DFT results

According to r²SCAN+rVV10 with HSE06 band edges, Fd-3m Bi2Ru2O7(110) on F-43m TiPtGe(110) (remark: this method failed a lab check: a barrier's change between two metals on one substrate) has a ΦBn of 1.26 eV and a ΦBp of 0.24 eV.